Within r2SCAN meta-GGA, FeRhTa$_{2}$ (P4/mmm, no. 123) is found to have an average Fe spin magnetic moment within the atomic sphere of 1.81 μ_B.